Reported measurements

Experiment gives CeRhSn (ZrNiAl type, low-temperature saturation value of C/T, non-Fermi-liquid regime) a Sommerfeld coefficient of 200 mJ/(mol K²). Experiments find that Cu0.5Ti0.5 (amorphous, melt-spun ribbon) has a Sommerfeld coefficient of 4.2 mJ/(mol K²). Experiment gives USn3 a Sommerfeld coefficient of 164 mJ/(mol K²). Experiments find that FeSi (cubic, linear term below 0.1 K, from defect-induced carriers) has a Sommerfeld coefficient of 5.1 mJ/(mol K²). Experiment gives URu2Si2 (ordered state) a Sommerfeld coefficient of 50 mJ/(mol K²). Experiment gives SmOs4Sb12 (filled skutterudite, approximate) a Sommerfeld coefficient of 881 mJ/(mol K²). Experiments find that YPd3 has a Sommerfeld coefficient of 3.5 mJ/(mol K²). Experiments find that K has a Sommerfeld coefficient of 2.1 mJ/(mol K²). Experiments find that Na (cast sample, may be mixed bcc and hcp phases after cooling, 0.4 to 1 K) has a Sommerfeld coefficient of 1.4 mJ/(mol K²). Experiments find that SrCo2P2 (I4/mmm, ThCr2Si2 type) has a Sommerfeld coefficient of 40 mJ/(mol K²). Experiments find that Na (bcc) has a Sommerfeld coefficient of 1.4 mJ/(mol K²). Experiments find that NbS2 (2H, approximate value) has a Sommerfeld coefficient of 18 mJ/(mol K²).